B3AlN3As (Cm)
functional: r2SCAN+D3(BJ)-ATM
N(E) within ~0.2 eV of EF: 0.013 states/eV per atom

Ta2NbWC4 (R3m), (11-20) surface, 4.7 Å film
functional: HSE
N(E) within ~0.2 eV of EF: 0.411 states/eV per atom